Calculated properties

rSCAN run on CuK4RbSb2 in R-3m finished: electron effective mass m* = 0.21 m0
r²SCAN run on scheelite-type zirconium orthogermanate finished: electron effective mass m* = 1.22 m0
PBEsol run on ordered LiMg0.5Cd0.5As in P-4m2 finished: electron effective mass m* = 0.08 m0
r²SCAN run on Cs3Ag3AsP in R3m (remark: doubtful) finished: electron effective mass m* = 0.45 m0
r2SCAN+rVV10 run on C18H14N4O2 in P-1 finished: electron effective mass m* = 2.00 m0
r2SCAN+rVV10 run on ordered Al0.75Ga0.25SF in P3m1 finished: electron effective mass m* = 0.37 m0
BEEF-vdW run on strontium metatantalate in C2/m, +1.5% biaxial strain in (100), no Poisson relaxation finished: electron effective mass m* = 1.25 m0
rSCAN run on AlCl6Cs2Li in Fm-3m finished: electron effective mass m* = 0.51 m0
SCAN run on AsK4PZn in R3m finished: electron effective mass m* = 0.27 m0
PBEsol run on Ga4P2AsSb in Pmm2 finished: electron effective mass m* = 0.06 m0
r2SCAN+D4 run on AlBaInTe4 in P4/nbm finished: electron effective mass m* = 0.25 m0
HSE06 run on SbNO in I212121, -3% uniaxial strain along [001] finished: electron effective mass m* = 0.45 m0